Simulation summary

* Rh2Ir3 (I4/mmm): r2SCAN (remark: metallic, and in good metals electrons carry most of the heat) Pugh ratio (K/G) 1.64, compressional wave velocity 5.76 km/s, shear wave velocity 3.34 km/s, mean sound speed 3.71 km/s, Debye temperature (ΘD) 458 K, κph,min 1.2 W/(m·K)